DFT results

Hf2Al [I4/mcm] by r2SCAN -> phonon entropy at 50 K 13.8 J/(mol K), phonon entropy at 100 K 39.9 J/(mol K), phonon entropy at 200 K 79.5 J/(mol K), phonon entropy at 298 K 106.5 J/(mol K), phonon entropy at 600 K 156.9 J/(mol K), phonon entropy at 1000 K 194.7 J/(mol K)
orthorhombic AuIn [Cmcm] by r2SCAN -> E_hull 8 meV atom⁻¹, cohesion energy 3.18 eV/atom, total DOS at the Fermi energy 0.28 per eV per atom, unrenormalised electronic heat capacity coefficient 1.32 mJ/(mol K²), crystallographic density D_x 12.31 g/cm³, formation energy with SOC -0.276 eV/atom [measured: AuIn (phase not stated): formation enthalpy -10.8 kcal/mol (298.15 K)]